First-principles data

Within DFT (r2SCAN), Ni$_{55}$Hf$_{25}$Zr$_{20}$ glass (remark: a learned potential made the glass; this method failed its lab check) is found to have a total thermal conductivity λ at T = 600 K of 8.91 W m-1 K-1.